Task: estimate the r2SCAN result for KBaScWO6 (space group P3m1).
Answer: magnetic moment 0.00 μB per formula unit

Q: What does TM give for FePdNi2N (space group P4/mmm)?
A: The magnetic moment is 4.03 μB/formula unit.